Crystal & Symmetry & Theory & Mean linear thermal expansion (100 K) [ppm/K] & Mean linear thermal expansion (200 K) [ppm/K] & Mean linear thermal expansion (300 K) [ppm/K] & Mean linear thermal expansion (400 K) [ppm/K] & Mean linear thermal expansion (500 K) [ppm/K] & Mean linear thermal expansion (700 K) [ppm/K] & observed \\
\hline
2H-MoS$_2$ & P6$_3$/mmc, hexagonal & r²SCAN+rVV10 & 4.1 & 6.4 & 7.4 & 7.8 & 8.0 & 8.1 & linear thermal expansion coefficient = 5.84 10⁻⁶/K (hexagonal, polycrystal, 300 to 810 K, pellet, 95% dense) \\